Simulation summary

Crystal; Space group; System; Theory; Configurational energy relative to the ordered Cm structure containing 71% unlike pairs [meV per atom]
GaZnCuSe₃; Cm; 57% unlike-species pairs, Cm ordering; PET-OMat-S (machine-learned potential); 23.54